Compound & Space group & System & Functional & Result \\
\hline
WSbO$_4$ & Pnc2 & - & HSE12s & density of electronic states g(E) within roughly 0.4 eV on either side of the Fermi level 0.250 states/eV per atom \\
YPd$_4$Pt intermetallic & C2/m & - & r²SCAN & bulk modulus B 159 GPa \\
AlGaN2 & P3m1 & 2 + 2 superlattice & GGA-PBEsol & effective mass of electrons 0.24 m0 \\
Sr3Mg2Pd4 & C2/m & - & r²SCAN & ε$_2$^inter(3 eV) 6.3; ε$_2$^inter(5 eV) 3.4 \\
YbSn(PO$_4$)$_2$ & C2/c & - & r²SCAN & magnitude of the spin contribution to the ytterbium magnetic moment in the presence of SOC 0.10 μ_B; total m$_s$ (with SOC) 0.08 μB per formula unit \\
calcium lutetium fluoride CaLuF$_5$ & C2/c & - & r²SCAN & formation energy per atom -4.30 eV atom⁻¹ \\
Rh$_2$SbAs & Pmn2$_1$ & Sb-121 Mossbauer data & r²SCAN & isomer shift at Sb nuclei (InSb standard) 1.01 mm/s; Sb quadrupole coupling constant 6.37 mm/s; V$_{zz}$(Sb) -14.5 ×10²¹ V/m²; electric field gradient asymmetry η at the antimony nucleus 0.63 \\
magnesium zinc telluride Mg$_4$ZnTe$_5$ & R3m & - & HSE & softest optical mode frequency at q = 0 (negative if unstable) 26.02 cm^-1 \\
hexagonal rubidium hexafluorogermanate & P6$_3$mc & - & r²SCAN & bulk modulus B 25 GPa \\
Sc$_4$Ag$_2$InAl intermetallic & R$\bar{3}$m & - & GGA-PBEsol & atomic volume 20.0 Å^3/atom \\
LaPd2Cu3 & Cmmm & - & r²SCAN & hyperbolic spectral bandwidth Δ(ħω) 0.00 eV; ⟨ε$_2$^inter⟩ (800–2500 nm) 35 \\
Sr$_6$SeTe$_5$ & C2/m & - & TPSS & calculated largest energy gap near the Fermi level 1.837 eV; calculated highest occupied to lowest unoccupied eigenvalue gap 1.837 eV \\
magnesium scandium titanium sulfide MgScTiS$_4$ & Imma & - & r²SCAN & atomic volume 20.8 Å^3/atom \\
barium hafnium nitride BaHf$_4$N$_6$ & Cmcm & - & r²SCAN & calculated smallest direct gap 0.75 eV; calculated band gap including spin-orbit coupling 0.74 eV \\
P42/ncm AuBr(001) on P-6m2 InSe(0001) & - & - & r2SCAN+rVV10 with HSE06 band edges & barrier height for holes going from AuBr to InSe -0.18 eV; barrier height for electrons going from InSe to AuBr 1.22 eV \\
silver palladium selenide Ag$_3$Pd$_3$Se$_8$ & R$\bar{3}$m & - & r²SCAN & absorption cross section per unit volume of a small sphere in water from 400 to 700 nm 21 μm²/μm³; absorption cross section per unit volume of a small sphere in water from 700 to 1350 nm 7.1 μm²/μm³ \\